DFT results

According to r²SCAN, ordered PbSnSeTe0.5S0.5 (Pmm2) (remark: doubtful: the cell and its end members may not have kept one structure) has a mixing energy relative to PbSnSeTe and PbSnSeS in the Pmm2 structure of 16.54 meV/atom.